| Crystal | Symmetry | System | Functional | Remark | γ_surf [J/m²] | observed |
|---|---|---|---|---|---|---|
| triclinic ZnMo3S4(001) slab | P1 | - | r²SCAN+rVV10 | - | 0.51 | - |
| tetragonal LaNiSi(101) slab | I4_1md | no spin | r²SCAN+rVV10 | - | 1.53 | - |
| rock-salt InP(110) slab | - | 7.7 Å film | PBEsol | - | 0.69 | InP (F-43m): surface energy 0.86 J/m² ((110) face, fracture surface energy) |
| cubic Cu(100) slab | Fm-3m | - | PBE | - | 1.49 | surface energy 1.7 J/m² (single crystal, (100) face, 300 K) |
| rutile SnO2(110) slab | P4_2/mnm | - | r2SCAN | - | 1.35 | - |
| LaRh3B2 | P6/mmm | (10-11) surface | PBE | - | 1.39 | - |
| orthorhombic ordered Sn0.5Ge0.5O2(100) slab | Cmmm | 12.9 Å film | LDA | doubtful: it includes the strain energy of another functional's geometry | 1.40 | - |
| brookite (TiO2) | - | (010) facet, 13.9 Å film | PET-OMat-S+D3(BJ) (machine-learned potential) | - | 1.26 | TiO2 (brookite, Pbca): mean surface energy 1 J/m² (calorimetry) |
| pyrite-type NiS2(110) slab | Pa-3 | 5.9 Å film | PBEsol | - | 0.74 | - |
| CaHfZrPd2 | I4mm | (001) surface, another cut | r2SCAN | - | 1.31 | - |
| monoclinic AcCuC(11-2) slab | C2/m | - | r2SCAN | - | 0.72 | - |
| CuAsO4 | C2/c | (010) surface | r²SCAN+rVV10 | - | 0.63 | - |
| trigonal YCu2InP2(0001) slab | P-3m1 | - | r2SCAN | - | 0.21 | - |
| hexagonal CaAuPb(11-20) slab | P-6m2 | - | r2SCAN | - | 0.79 | - |
| cubic ScTc3C(110) slab | Pm-3m | - | PBEsol | - | 2.64 | - |
| rutile VO2 | P42/mnm | (100) surface, 9.1 Å film | PBEsol | - | 0.71 | - |
| trigonal PdNiAl3(11-20) slab | P3m1 | 4.1 Å film | PBE | doubtful: it includes the strain energy of another functional's geometry | 1.58 | - |
| trigonal Mg6S3Te2Se(10-10) slab | P31m | 19.2 Å film | SCAN | doubtful: it includes the strain energy of another functional's geometry | 0.37 | - |
| tetragonal LaRuSi3(110) slab | I4mm | - | r2SCAN | - | 1.36 | - |
| tetragonal LaNi2Si2(112) slab | I4/mmm | no spin | r2SCAN | - | 1.43 | - |
| ZrTiO4 | Pmc21 | (110) surface, 7.2 Å film | rigid-ion Morse (force field) | - | 0.82 | - |
| tetragonal BaRh2Ge2(001) slab | I4/mmm | another cut | r2SCAN | - | 0.94 | - |
| hexagonal LuAuSi(10-12) slab | P-6m2 | - | r²SCAN+rVV10 | - | 1.52 | - |
| TiSnO4 | Cmmm | (010) surface, 6.7 Å film | PBE | doubtful: it includes the strain energy of another functional's geometry | 0.50 | - |
| wurtzite BN(11-20) slab | - | 3.8 Å film | PBEsol | doubtful: it includes the strain energy of another functional's geometry | 2.81 | - |
| monoclinic K2Zr3Se6(001) slab | C2/m | - | PBE | - | 0.27 | - |
| cubic Nd2Ti2O7(111) slab | Fd-3m | - | r2SCAN | may be polar | 1.29 | - |
| orthorhombic YAlGe(130) slab | Cmcm | - | r2SCAN | - | 0.98 | - |
| B2 ScPt(211) slab | Pm-3m | - | r2SCAN | - | 1.40 | - |
| tetragonal ZrHg(001) slab | P4/mmm | - | r²SCAN+rVV10 | - | 1.86 | - |
| Cd2HgSTe2 | Imm2 | (010) surface, 4.5 Å film | LDA | - | 0.29 | - |
| tetragonal AcNiSi(001) slab | P4/nmm | no spin | r²SCAN+rVV10 | - | 0.48 | - |